PET-OMAD-S (machine-learned potential) gives MgHg$_{2}$ZnSe$_{4}$ (No. 160) a unit cell volume (hexagonal axes) of 634.5 Å³ and a number of formula units Z of 3.
MACE-MPA-0 (machine-learned potential) gives CaTi$_{2}$S$_{5}$ (No. 5) a unit cell volume of 1049 Å³, a number of formula units Z of 6 and a volume per atom of 21.85 Å³.
HSE06+D3 gives ZnCrO$_{4}$ (No. 63) a unit cell volume of 282.2 Å³ and a number of atoms in the cell of 24.
SevenNet-l3i5 (machine-learned potential) predicts that VZnCd$_{2}$In$_{3}$ (No. 12) has a unit cell volume (14 atoms) of 314.3 Å³.